Simulation summary

crystal & symmetry & system & functional & cleavage energy [J/m²] \\
\hline
Se$_6$TaZr$_2$ & No. 12 & free-standing 2D crystal, 2 layers & rVV10 & 0.40 \\
C$_3$NH$_5$Br & No. 2 & free-standing 2D crystal, 2 layers & r2SCAN+D3(BJ) & 0.32 \\
I$_4$LiSc & No. 12 & free-standing 2D crystal, 2 layers & LDA & 0.19 \\
Ge$_2$Se$_{10}$Sn$_3$ & No. 12 & free-standing 2D crystal, 2 layers & r2SCAN+D3(BJ) & 0.32 \\
Te$_2$W & No. 187 & free-standing 2D crystal, 1 layer & rev-vdW-DF2 & 0.32 \\
FeC6Sn2N6 & P-3 & sheet, 2 layers & rVV10 & 0.57 \\
Ga$_2$Te$_5$ & No. 36 & free-standing 2D crystal, 1 layer & rVV10 & 0.38 \\
AsBrCdHg & No. 51 & free-standing 2D crystal, 2 layers & r2SCAN+D3(BJ) & 0.40 \\
Mo2SSeTe2 & Cm & sheet, 4 layers & rVV10 & 0.50 \\
MoS$_6$Te$_4$W$_4$ & No. 8 & free-standing 2D crystal, 2 layers & rVV10 & 0.47 \\
SSe$_3$Zr$_2$ & No. 31 & free-standing 2D crystal, 2 layers & r2SCAN+rVV10 & 0.29 \\
ZrMo2Se4Te2 & Cm & sheet, 2 layers & r2SCAN+D3(BJ) & 0.44 \\
Hf$_3$SeTe$_7$Zr & No. 8 & free-standing 2D crystal, 2 layers & r2SCAN+D3(BJ) & 0.36 \\
Cl$_3$LiZn & No. 36 & free-standing 2D crystal, 3 layers & CHGNet 0.3.0+D3(BJ) (machine-learned potential) & 0.16 \\
Br$_6$Li$_2$Pt & No. 162 & free-standing 2D crystal, 1 layer & r2SCAN+D3(BJ) & 0.19 \\
FeNbS$_5$ & No. 11 & free-standing 2D crystal, 1 layer & r2SCAN+rVV10 & 0.35 \\